When BeCdO2 (space group I-42d, no. 122) (at 4.5 gigapascals) is calculated with r²SCAN, the lowest ω_opt(Γ) (< 0 if imaginary) is 125.7 cm-1, the isotropic average of the lattice thermal conductivity tensor at 300 K is 8.927 W m⁻¹ K⁻¹, the phonon thermal conductivity perpendicular to the c-axis at 300 K is 9.206 W m⁻¹ K⁻¹, the lattice thermal conductivity κL along c at 300 K is 8.369 W m⁻¹ K⁻¹ and the isotopically pure lattice thermal conductivity κ_pure at 300 K, averaged over x, y and z is 9.145 W m⁻¹ K⁻¹.

We ran vdW-DF2 on GeC (space group P63/mmc) and found that its cell volume per atom is 18.6 Å^3/atom.

When ThCu6Al6 (space group Immm) is calculated with r²SCAN, the hyperbolic bandwidth is 0.00 eV, the chroma C* is 1, the L* value is 83, the color coordinate a* is 0.00, the color coordinate b* is 1 and the lowest principal plasma energy is 4.92 eV.

We ran r2SCAN+rVV10 on RbK2Au3P2 (space group R-3m, no. 166) and found that its cell volume per atom is 26.4 Å^3/atom.